First-principles data

formula, space group, theory, result
Ti₂ZrHfO₈, "Pmm2, #25", r²SCAN+D3(BJ)-ATM, unit cell volume (12 atoms) 152.7 Å³
cubic TiBaO₃, -, rigid-ion Morse (force field), unit cell volume (5 atoms) 64.12 Å³
Sn₃GeO₈, "Cmmm, #65", BLYP, unit cell volume (24 atoms) 294.3 Å³
NaLiCl2, P4/mmm, TPSS, unit cell volume 80.77 Å³; number of atoms in the cell 4